DFT results

Task: estimate the r²SCAN+rVV10 result for thallium metavanadate [Pbcm].
Answer: volume of the unit cell (20 atoms) 322.4 Å³

Task: estimate the r²SCAN result for SrPa2Ir3 [Cmcm].
Answer: cell volume V (24 atoms) 552.0 Å³

Task: estimate the r²SCAN result for SrHg2 [Imma].
Answer: unit cell volume 340.3 Å³, number of formula units Z 4 and volume per atom 28.36 Å³

Task: estimate the vdW-DF3-opt2 result for Cr2Al [I4/mcm].
Answer: cell volume V 156.5 Å³ and number of formula units Z 4

Q: What does MACE-MPA-0+D3(BJ) (machine-learned potential) give for HfSi3O8 [P3m1]?
A: The unit cell volume (12 atoms) is 238.8 Å³.

Task: estimate the GGA-PBEsol result for Sr2ScBiO6 [P4/mmm].
Answer: unit cell volume 140.4 Å³, number of formula units Z 1 and volume per atom 14.04 Å³

Task: estimate the r²SCAN+U result for LaCu3Ga4O12 [Im-3].
Answer: unit-cell volume (40 atoms) 397.6 Å³ and volume per atom 9.940 Å³

Q: What does PET-MAD-S 1.6 (machine-learned potential) give for W2AlC [P63/mmc]?
A: The unit cell volume is 106.0 Å³ and the number of formula units Z is 2.

Task: estimate the EAM (force field) result for Fe2Pt3Ni [P4/mmm].
Answer: cell volume (Z = 1) 76.52 Å³

Task: estimate the HSE06 result for VIrSn [F-43m].
Answer: unit cell volume (12 atoms) 219.2 Å³

Q: What does GGA-PBE give for hafnium carbide [P63/mmc]?
A: The cell volume (4 atoms) is 53.09 Å³ and the volume per atom is 13.27 Å³.

Q: What does r²SCAN give for MgTa2N3 [P63/mcm]?
A: The unit cell volume is 245.3 Å³ and the number of atoms in the cell is 24.

Q: What does PBE+rVV10L give for Co [Fm-3m]?
A: The unit-cell volume (4 atoms) is 42.93 Å³.

Q: What does GGA-PBE give for TiMo2N3 [P63/mmc]?
A: The cell volume V is 120.0 Å³ and the number of formula units Z is 2.

Task: estimate the PET-OMat-S (machine-learned potential) result for Li3SbTe4 [Pm-3m].
Answer: cell volume (Z = 1) 213.8 Å³ and volume per atom 26.72 Å³

Task: estimate the r²SCAN result for YPd12B4 [Im-3].
Answer: cell volume V (Z = 2) 483.5 Å³

Task: estimate the r²SCAN+rVV10 result for Sc3TiRh4AsTe3 [P-42m].
Answer: cell volume V (12 atoms) 233.6 Å³ and volume per atom 19.47 Å³

Task: estimate the GGA-PBEsol result for RuRh3Al4 [P4/mmm].
Answer: conventional cell volume 105.0 Å³ and number of atoms in the cell 8

Task: estimate the r²SCAN result for Sn4As3P [Pm-3m].
Answer: cell volume 185.8 Å³ and number of formula units Z 1

Q: What does r²SCAN give for double perovskite Ba2ZnOsO6?
A: The volume of the unit cell is 530.0 Å³ and the number of atoms in the cell is 40.

Task: estimate the GGA-PBE result for AgHgSBr [Pmma].
Answer: unit cell volume (Z = 4) 455.4 Å³ and volume per atom 28.46 Å³

Q: What does SCAN give for Si2CGe [P3m1]?
A: The unit cell volume is 122.0 Å³ and the number of formula units Z is 2.

Q: What does HISS give for Mo2InGaO8 [Imm2]?
A: The cell volume V is 265.7 Å³ and the number of formula units Z is 2.

Task: estimate the r²SCAN result for ReRuFeAl [F-43m] (remark: doubtful).
Answer: conventional cell volume 216.1 Å³ and number of atoms in the cell 16